Simulation summary

Zr5BN4 (space group I4/m, tetragonal); r²SCAN; calculated density: 6.92 g/cc; formation energy ΔEcp relative to the most competing phases: 19 meV/atom; cohesive energy (E_coh): 7.09 eV atom⁻¹; total DOS at the Fermi energy: 0.27 per eV per atom
catamarcaite Cu6GeWS8; r²SCAN; calculated density: 4.91 g/cc; formation energy ΔEcp relative to the most competing phases: -17 meV/atom; cohesive energy (E_coh): 4.16 eV atom⁻¹; vs experiment: density = 4.892 g/cm³ (catamarcaite, hexagonal, calculated from X-ray cell)
ThNF (thorium nitride fluoride) (space group R-3m, rhombohedral); optB86b-vdW; calculated density: 9.38 g/cc; formation energy ΔEcp relative to the most competing phases: -110 meV/atom
Fe3V2P6O24Te (space group P1, triclinic); r2SCAN+U; calculated density: 3.68 g/cc